First-principles data

Task: estimate the r²SCAN result for GaRe5 (Cmmm) (+3% isotropic strain within the (100) plane).
Answer: lowest optical phonon frequency at Γ (imaginary shown as negative) 48.77 cm^-1

Q: What does GGA-PBEsol give for Bi2SnCdK2 (P3m1) (at the lattice parameters of K2PbSnBi2)?
A: The lowest optical phonon frequency at Γ (imaginary shown as negative) is 17.72 cm^-1.